Calculated properties

r2SCAN meta-GGA gives MoNiPt₆ (P4/mmm) a Fermi-level density of states g(EF) in the presence of SOC of 0.89 per eV per atom.

r2SCAN+SOC predicts that electrons in KY(BH4)4 (Cmcm) has a max. power factor/τ (T = 300 K) of 9.5 ×10¹⁰ W/(m K² s), a max. power factor/τ (T = 600 K) of 17 ×10¹⁰ W/(m K² s) and a max. power factor/τ (T = 900 K) of 19 ×10¹⁰ W/(m K² s).